Simulation summary

With r²SCAN+rVV10, we obtain for a-Si<sub>0.63</sub>Al<sub>0.37</sub>O<sub>0.965</sub>N<sub>0.567</sub> (remark: a learned potential made the glass) a mean Born charge (Al) of 2.81 e, a mean Born charge (N) of -2.21 e, a mean Born charge (O) of -1.87 e and a mean Born charge (Si) of 3.21 e.
With PBE, we obtain for galena (PbS) in Fm-3m an energy of formation of -0.54 eV/atom. When it is measured, the formation enthalpy is -100 kJ/mol (298 K).
With r²SCAN+rVV10 shifted to the HSE06 gap, we obtain for triclinic BaCeAg<sub>2</sub>Br<sub>8</sub> in #2 a theoretical onset above band gap of 0.14 eV, an onset of direct absorption at 10 per μm of 1.84 eV, a direct absorption at 589 nm of 6.0 per μm and an efficiency of an ideal solar cell 0.5 μm thick by direct absorption of 28.6 %.
With r²SCAN+rVV10, we obtain for orthorhombic SrZnSb<sub>2</sub> (410) in #62 (outermost layer ZnSb, subsurface Sr) a surface energy of 0.54 J/m2.